HSE06 gives Ru4Co2PdNi (Amm2) (remark: another spin order may be lower) a magnetic moment of 9.37 μB per formula unit. BLYP+U gives GdCuO2 (P63/mmc) (remark: other calculations of this phase find no net moment) a magnetic moment of 7.0 μB per formula unit. r2SCAN predicts that EuAuAl6 (P4/mmm) has a magnetic moment of 0.00 μB per formula unit. PBEsol predicts that Mn4CoGa (C2/m) (remark: doubtful; another spin order may be lower) has a magnetic moment of 2.66 μB per formula unit. HSE06 gives TiSn3O8 (Immm) a magnetic moment of 0.00 μB per formula unit. LDA predicts that AgVTe2 (R-3m) (remark: not the ground state) has a magnetic moment of 2.08 μB per formula unit. r2SCAN predicts that Mg2PtO4 (I-42d) has a magnetic moment of 0.00 μB per formula unit. LDA predicts that Ag3CuCo2Sn2 (Amm2) (remark: another spin order may be lower) has a magnetic moment of 1.92 μB per formula unit. r2SCAN+rVV10 predicts that Hf3CoN (Cmcm) has a magnetic moment of 0.72 μB per formula unit. r2SCAN predicts that BiCr4Se8 (R-3m) has a magnetic moment of 11.05 μB per formula unit. HSE06 predicts that CrAlF6 (R-3) has a magnetic moment of 3.00 μB per formula unit. r2SCAN gives Hf4Ni2C (Fd-3m) a magnetic moment of 0.00 μB per formula unit.